Computed values

| Formula | Space group | Theory | Energy above hull [meV/atom] | Cohesive energy [eV/atom] | Density [g/cm³] |
|---|---|---|---|---|---|
| Mg2Cr3VS8 (magnesium chromium vanadium sulfide) | R-3m | r²SCAN | 19 | 4.27 | 3.20 |